{"formula": "Cs3SO4Cl", "sg": "P-43m", "xc": "vdW-DF2", "lowest q = 0 optical phonon frequency ν_opt (minus sign if imaginary) [cm^-1]": 13.09}